Computed values

When B6N3AsP2 (space group #8) is calculated with DFT-PBEsol, the unit-cell volume (24 atoms) is 212.0 Å³.
When CaMn2Bi2 (space group P21/m) is calculated with DFT-HSE06 (remark: not the ground state; doubtful: it relaxed to a cell whose proportions differ from the given one's by over 8%), the cell volume V (10 atoms) is 279.9 Å³.
We ran SevenNet-l3i5 (machine-learned potential) on V3Mo3Sn2 (space group R-3) and found that its conventional cell volume (hexagonal axes) is 772.3 Å³ and its number of atoms in the cell is 48.
We ran DFT-r2SCAN on MgCo2O4 (space group Fd-3m) and found that its volume of the unit cell is 528.1 Å³, its number of formula units Z is 8 and its volume per atom is 9.430 Å³.
We ran DFT (LDA) on TiSnBr6 (space group #225) and found that its unit cell volume (Z = 4) is 1214 Å³.
When Mo4Nb3Ta2 (space group #164) is calculated with DFT-r2SCAN, the volume of the unit cell (9 atoms) is 151.1 Å³ and the volume per atom is 16.79 Å³.
When LaAlTe2 (space group Pm) is calculated with SCAN0, the unit cell volume (Z = 1) is 117.0 Å³.
When ordered Mg0.5Zn0.5Te (space group #115) is calculated with PET-OMAD-S (machine-learned potential), the cell volume (4 atoms) is 122.4 Å³.
We ran r²SCAN+rVV10 on ScSb2 (space group #129) and found that its conventional cell volume (12 atoms) is 312.6 Å³ and its volume per atom is 26.05 Å³.
When CaK2Br4 (space group #139) is calculated with PET-OMat-S (machine-learned potential), the conventional cell volume is 545.2 Å³ and the number of formula units Z is 2.
When AlInO3 (space group #221) is calculated with AM05, the unit cell volume (5 atoms) is 49.84 Å³ and the volume per atom is 9.969 Å³.
When La6Ge3I5 (space group #12) is calculated with r²SCAN+rVV10, the volume of the unit cell (28 atoms) is 1014 Å³.
We ran rVV10 on ReTaS3Te (space group #156) and found that its cell volume (Z = 1) is 122.8 Å³ and its volume per atom is 20.47 Å³.
When strontium metatantalate (space group #12) is calculated with MACE-MPA-0+D3(BJ) (machine-learned potential), the unit cell volume (Z = 2) is 265.9 Å³.
When GeSi3 (space group #160) is calculated with SevenNet-l3i5 (machine-learned potential), the conventional cell volume (hexagonal axes) is 254.1 Å³ and the number of formula units Z is 3.
When Al2Y2La2O9 (space group #156) is calculated with DFT-PBE, the volume of the unit cell (15 atoms) is 199.7 Å³ and the volume per atom is 13.31 Å³.